Computed values

formula; symmetry; theory; result
La6NiIn2; Fm-3m; r²SCAN; cell volume V (36 atoms) 1153 Å³
SrCu2As2; I4/mmm; PBE; unit-cell volume (Z = 2) 194.3 Å³
Mg2Cd2SeS3; Imm2; r²SCAN; "unit cell volume 316.5 Å³; number of formula units Z 2"
NaInSe2; P-6m2; LDA; "unit cell volume 97.70 Å³; number of formula units Z 1; volume per atom 24.43 Å³"
Cs4TlNp3O12; I4/mmm; r2SCAN+U; conventional cell volume (Z = 2) 723.2 Å³
LaPtAs; P-6m2; rSCAN; cell volume (3 atoms) 67.81 Å³
Ga6N2P3Sb; Pm; LDA; unit-cell volume (12 atoms) 212.0 Å³
Pt5Ag; Cmmm; WC; cell volume (12 atoms) 184.3 Å³
ScAgSn2; P4/mmm; r²SCAN; conventional cell volume (Z = 1) 86.36 Å³
ZrTiF6; Fm-3m; r2SCAN+rVV10; "cell volume V 549.1 Å³; number of formula units Z 4"
C3H7ClN6; C2/m; r2SCAN+rVV10; unit-cell volume (Z = 8) 1289 Å³
ZrHfSiGe; Pmm2; PET-OMat-S (machine-learned potential); "unit cell volume 148.8 Å³; number of formula units Z 2"
wurtzite InAs; -; r2SCAN+rVV10+SOC; unit cell volume (4 atoms) 112.4 Å³
ScCdPd4; F-43m; HSE06; unit cell volume (Z = 4) 410.4 Å³
CoAl; P213; PBE; unit cell volume (8 atoms) 96.89 Å³
AsPO2F2; P1; SevenNet-0+D3(BJ) (machine-learned potential); "volume of the conventional unit cell (6 atoms) 96.19 Å³; volume per atom 16.03 Å³"
elpasolite Cs2AgInCl6; -; PBEsol; "conventional cell volume 1120 Å³; number of formula units Z 4"
MgHfRhGa; F-43m; r²SCAN; unit cell volume (Z = 4) 267.3 Å³
CsPd2Bi; Pmmn; r2SCAN+rVV10; unit-cell volume (8 atoms) 239.9 Å³
Ca2CoFeO6; P2_1/c; r2SCAN+U; unit-cell volume (Z = 2) 213.8 Å³
Li2PaNpN4; I-4m2; r²SCAN; "volume of the unit cell 215.7 Å³; number of formula units Z 2; volume per atom 13.48 Å³"
Ga2AlBSb4; I-42m; r2SCAN-L; "unit cell volume (Z = 2) 415.5 Å³; volume per atom 25.97 Å³"
Sr5O3; I4/mmm; r²SCAN; unit cell volume (Z = 2) 389.1 Å³
La3CuN3; P4/mmm; r²SCAN; "cell volume V (7 atoms) 124.1 Å³; volume per atom 17.73 Å³"